DFT results

orthorhombic Al2Cu3Ru (Cmmm); r2SCAN; density of states within about 0.2 eV of the Fermi level: 0.283 states/eV per atom
(100) triclinic Cu3Au2Pt2 surface (P-1), 8.1 Å film; r²SCAN+SOC; density of states within about 0.2 eV of the Fermi level: 0.506 states/eV per atom
Pb2Hg2S3Te (Pmmm), on the lattice of Cd2Hg2S3Te; r2SCAN; density of states within about 0.2 eV of the Fermi level: 0.237 states/eV per atom
B1 tantalum monocarbide, -0.8% uniaxial strain along [110]; MGGAC; density of states within about 0.2 eV of the Fermi level: 0.291 states/eV per atom; mean Fermi velocity: 10.29 10⁵ m/s